Simulation summary

1. Ba2Cr2OSe2F2 (I4/mmm): r²SCAN average Bader volume per Ba atom 23.9 Å3, average Bader volume per Cr atom 11.3 Å3, average Bader volume per O atom 13.2 Å3, average Bader volume per Se atom 30.8 Å3, average Bader volume per F atom 14.5 Å3
2. MnNa2O2 (#15): r2SCAN+U average Bader volume per Na atom 8.6 Å3, average Bader volume per Mn atom 13.1 Å3, average Bader volume per O atom 18.1 Å3